First-principles data

Formula; Symmetry; Method; Result
TlCuScSe3; P21/m; r²SCAN+rVV10; "energy above hull 33 meV/atom; cohesive energy 4.14 eV/atom; states at Fermi level 0.44 per eV per atom; unenhanced Sommerfeld coefficient 6.24 mJ/(mol K²); density 6.28 g/cm³; formation energy with spin-orbit coupling -0.978 eV/atom"
Ba2CaAuO6; Fm-3m; DFT-r2SCAN; "energy above hull 75 meV/atom; cohesive energy 4.60 eV/atom; states at Fermi level 0.84 per eV per atom; unenhanced Sommerfeld coefficient 19.9 mJ/(mol K²); density 6.78 g/cm³; formation energy with spin-orbit coupling -1.961 eV/atom"
VMn3Co4; I4/mmm; DFT-r2SCAN; "energy above hull 0.0 meV/atom; cohesive energy 4.38 eV/atom; states at Fermi level 0.20 per eV per atom; unenhanced Sommerfeld coefficient 3.68 mJ/(mol K²); density 7.92 g/cm³"
MgRu2Si; Cmcm; DFT-r2SCAN; "energy above hull 21 meV/atom; cohesive energy 5.15 eV/atom; states at Fermi level 0.38 per eV per atom; unenhanced Sommerfeld coefficient 3.64 mJ/(mol K²); density 7.46 g/cm³"
Mg2Pd3In; P-3m1; DFT-r2SCAN; "energy above hull 0.0 meV/atom; cohesive energy 3.73 eV/atom; states at Fermi level 0.36 per eV per atom; unenhanced Sommerfeld coefficient 5.10 mJ/(mol K²); density 8.19 g/cm³"
Ti12ZnSn3; Pmmm; DFT-r2SCAN; "energy above hull 22 meV/atom; cohesive energy 4.49 eV/atom; states at Fermi level 0.80 per eV per atom; unenhanced Sommerfeld coefficient 30.2 mJ/(mol K²); density 5.87 g/cm³; formation energy with spin-orbit coupling -0.270 eV/atom"
MgFe6As4; P-6m2; DFT-r2SCAN; "energy above hull 104 meV/atom; cohesive energy 3.83 eV/atom; states at Fermi level 0.51 per eV per atom; unenhanced Sommerfeld coefficient 13.2 mJ/(mol K²); density 6.97 g/cm³"
Ca5MgNi4; C2/m; DFT-r2SCAN; "energy above hull 78 meV/atom; cohesive energy 3.11 eV/atom; states at Fermi level 0.68 per eV per atom; unenhanced Sommerfeld coefficient 16.0 mJ/(mol K²); density 3.04 g/cm³"
ScHfRh; P4/nmm; DFT-r2SCAN; "energy above hull 61 meV/atom; cohesive energy 5.93 eV/atom; states at Fermi level 0.60 per eV per atom; unenhanced Sommerfeld coefficient 4.20 mJ/(mol K²); density 9.56 g/cm³; formation energy with spin-orbit coupling -0.657 eV/atom"
La2Os2Cl; P63/mmc; r²SCAN+rVV10; "energy above hull 0.0 meV/atom; cohesive energy 6.28 eV/atom; states at Fermi level 0.60 per eV per atom; unenhanced Sommerfeld coefficient 7.05 mJ/(mol K²); density 8.90 g/cm³; formation energy with spin-orbit coupling -0.894 eV/atom"
SrPd2Si; Cmcm; DFT-r2SCAN; "energy above hull 0.0 meV/atom; cohesive energy 4.45 eV/atom; states at Fermi level 0.38 per eV per atom; unenhanced Sommerfeld coefficient 3.60 mJ/(mol K²); density 6.72 g/cm³"
Ba3Mg2Ag7; R-3m; DFT-r2SCAN; "energy above hull 71 meV/atom; cohesive energy 2.66 eV/atom; states at Fermi level 0.40 per eV per atom; unenhanced Sommerfeld coefficient 11.2 mJ/(mol K²); density 6.72 g/cm³"
Pd4Pt5Cu; P4/mmm; DFT-r2SCAN; "energy above hull 21 meV/atom; cohesive energy 4.93 eV/atom; states at Fermi level 1.46 per eV per atom; unenhanced Sommerfeld coefficient 34.3 mJ/(mol K²); density 16.49 g/cm³; formation energy with spin-orbit coupling -0.060 eV/atom"
YPtAsO; P4/nmm; DFT-r2SCAN; "energy above hull 190 meV/atom; cohesive energy 5.83 eV/atom; states at Fermi level 0.37 per eV per atom; unenhanced Sommerfeld coefficient 3.52 mJ/(mol K²); density 9.22 g/cm³; formation energy with spin-orbit coupling -1.939 eV/atom"
La2Au4SnBi; P-3m1; DFT-r2SCAN; "energy above hull 14 meV/atom; cohesive energy 4.17 eV/atom; states at Fermi level 0.38 per eV per atom; unenhanced Sommerfeld coefficient 7.20 mJ/(mol K²); density 11.67 g/cm³; formation energy with spin-orbit coupling -0.780 eV/atom"
ScCuAu2; Pmmn; DFT-r2SCAN; "energy above hull 99 meV/atom; cohesive energy 4.25 eV/atom; states at Fermi level 0.42 per eV per atom; unenhanced Sommerfeld coefficient 3.96 mJ/(mol K²); density 12.52 g/cm³; formation energy with spin-orbit coupling -0.576 eV/atom"
Rh2IrAl; I4/mmm; DFT-r2SCAN; "energy above hull 90 meV/atom; cohesive energy 5.91 eV/atom; states at Fermi level 0.46 per eV per atom; unenhanced Sommerfeld coefficient 4.36 mJ/(mol K²); density 12.82 g/cm³; formation energy with spin-orbit coupling -0.512 eV/atom"
Ba2Pt6ZnAs; C2/m; DFT-r2SCAN; "energy above hull 84 meV/atom; cohesive energy 4.95 eV/atom; states at Fermi level 0.36 per eV per atom; unenhanced Sommerfeld coefficient 8.6 mJ/(mol K²); density 12.01 g/cm³; formation energy with spin-orbit coupling -0.658 eV/atom"
CoZnSn; Cmcm; DFT-r2SCAN; "energy above hull 88 meV/atom; cohesive energy 3.10 eV/atom; states at Fermi level 0.22 per eV per atom; unenhanced Sommerfeld coefficient 1.53 mJ/(mol K²); density 8.79 g/cm³; formation energy with spin-orbit coupling 0.051 eV/atom"
Ti5Se8; C2/m; DFT-r2SCAN; "energy above hull 0.0 meV/atom; cohesive energy 4.71 eV/atom; states at Fermi level 0.40 per eV per atom; unenhanced Sommerfeld coefficient 12.1 mJ/(mol K²); density 5.31 g/cm³"
Mg2AgGa5; I4/mmm; DFT-r2SCAN; "energy above hull 138 meV/atom; cohesive energy 2.54 eV/atom; states at Fermi level 0.39 per eV per atom; unenhanced Sommerfeld coefficient 7.28 mJ/(mol K²); density 5.69 g/cm³"
CaY2; I4/mmm; DFT-r2SCAN; "energy above hull 96 meV/atom; cohesive energy 3.35 eV/atom; states at Fermi level 0.97 per eV per atom; unenhanced Sommerfeld coefficient 6.87 mJ/(mol K²); density 3.33 g/cm³"
LaYNi2Si2; P-3m1; DFT-r2SCAN; "energy above hull 27 meV/atom; cohesive energy 5.22 eV/atom; states at Fermi level 0.81 per eV per atom; unenhanced Sommerfeld coefficient 11.52 mJ/(mol K²); density 5.76 g/cm³"
La2Sc2Pt2O; I4/mmm; DFT-r2SCAN; "energy above hull 0.0 meV/atom; cohesive energy 6.04 eV/atom; states at Fermi level 0.64 per eV per atom; unenhanced Sommerfeld coefficient 10.50 mJ/(mol K²); density 8.82 g/cm³; formation energy with spin-orbit coupling -1.735 eV/atom"